Simulation summary

[r²SCAN] BaAuTl3 (space group I4mm), (110) surface plane (remark: on (110), next to Au and Ba): DFT-r2SCAN energy of side-by-side H2 dissociation products = 0.42 eV